{"compound": "NiCo2Si6", "space_group": "P-3m1", "system": "neutral nickel-on-silicon antisite (Ni(Si)) (next to 1 Co and 3 Ni), 36 atoms per supercell", "method": "r2SCAN", "D(E) averaged from about 0.4 eV below to about 0.4 eV above E_F [states/eV per atom]": 0.341}
{"compound": "ZnTe incorporating 10% CdTe and 10^17.05 phosphorus atoms per cm³, grown at 750 °C with anion share 0 under a hydrogen pressure of 10^0 bar and subsequently heat-treated at 400 °C", "method": "r2SCAN", "remark": "an upper limit", "log10 of the number of compensating elementary charges per cm³": 12}
{"compound": "O3-NaCoO2", "space_group": "R-3m", "method": "r2SCAN", "a-axis length [Å]": 2.885, "lattice parameter c [Å]": 15.44, "ρ_calc [g/cm^3]": 5.099, "mean NN distance [Å]": 2.027, "minimum first-shell coordination distance d_min of O [Å]": 1.935, "longest center-to-vertex distance in the O coordination polyhedron [Å]": 1.935, "experiment": "a = 2.88, c = 15.58 Å (rhombohedral, ABCABC oxygen packing, powder)"}
{"compound": "AlBN2", "space_group": "P3m1", "system": "(10-10) plane strained biaxially by -2.4%", "method": "PBE", "energy difference ΔE with respect to the unstrained lattice [meV per atom]": 15.82, "direction-averaged in-plane stress σ_ip (positive for tension) [GPa]": -11.79}
{"compound": "layered RhLiO2", "method": "PET-OMat-S (machine-learned potential)", "lowest ω_opt(Γ) (< 0 if imaginary) [cm⁻¹]": 145.4}
{"compound": "CdI2-type FeBr2", "space_group": "P-3m1", "system": "2D sheet, 1-layer", "method": "rVV10", "cleavage energy E_cl [J/m^2]": 0.29}
{"compound": "BeCaSi", "space_group": "P-6m2", "method": "r2SCAN", "magnetization M [Bohr magnetons per atom]": 0.00}
{"compound": "Zr2N", "space_group": "P42/mnm", "method": "PBEsol", "ρ(300 K) for 8 nm × 8 nm wire [μΩ cm]": 21.5}
{"compound": "PtMnNa4S4", "space_group": "Ibam", "method": "r2SCAN", "maximum atomic magnetic moment μ_max [μ_B]": 4.05, "spontaneous magnetization [T]": 0.00, "FM stabilisation energy against the most favourable competing order [meV per magnetic atom]": -1.8}
{"compound": "Zn2CdSSe2", "space_group": "I-4m2", "method": "PBEsol", "stiffness matrix element C13 [GPa]": 54.75, "stiffness matrix element C33 [GPa]": 86.14, "stiffness matrix element C44 [GPa]": 31.52, "ν_H": 0.335, "longitudinal wave velocity of the polycrystalline aggregate [km/s]": 4.301, "transverse sound velocity v_t of the polycrystalline aggregate [km/s]": 2.141}
{"compound": "B2 RuZr", "space_group": "Pm-3m", "method": "PBE", "D(E) averaged from about 0.2 eV below to about 0.2 eV above E_F [states/eV per atom]": 0.314, "Fermi velocity averaged over the Fermi surface [10⁵ m/s]": 6.586, "Hill-averaged shear modulus G_H [GPa]": 80.10, "VRH-averaged elastic modulus E [GPa]": 209.7, "stiffness matrix element C11 [GPa]": 333.8, "stiffness matrix element C12 [GPa]": 107.9}
{"compound": "LiMnNiSi", "space_group": "F-43m", "method": "r2SCAN", "formation energy ΔE_cp relative to the most competing phases [meV per atom]": 23, "electronic DOS g(E_F) [per eV per atom]": 0.16}
{"compound": "NdPb2NaS4", "space_group": "P4/mmm", "method": "HSE06", "remark": "4f levels left out", "calculated smallest direct band-gap energy E_g,dir [eV]": 0.86}
{"compound": "matlockite-type PbBrF", "method": "r2SCAN", "calculated smallest direct band-gap energy E_g,dir [eV]": 2.97}
{"compound": "Si2B2O7", "space_group": "C2", "method": "r2SCAN", "ρ_calc [g/cm^3]": 2.07, "formation energy ΔE_cp relative to the most competing phases [meV per atom]": 42, "atomisation energy per atom [eV per atom]": 6.54}
{"compound": "CaF2", "space_group": "P-62m", "method": "PBE", "calculated band-gap energy [eV]": 6.93, "experiment": "CaF2 (Fm-3m): band gap 12.2 eV"}